Computed values

Ni3Hg2TeO8 [P4332], temperature: 300
functional: Boltzmann equation in r²SCAN+U
mean relative phonon linewidth at 300 K (r2SCAN+U): 3.7 %
proportion of κ_lat carried by intermode tunnelling at 300 K calculated with r2SCAN+U: 47 %

K4Fe(P3O9)2·4H2O [P-1]
functional: Boltzmann equation in r²SCAN+U
mean relative phonon linewidth at 300 K (r2SCAN+U): 36.4 %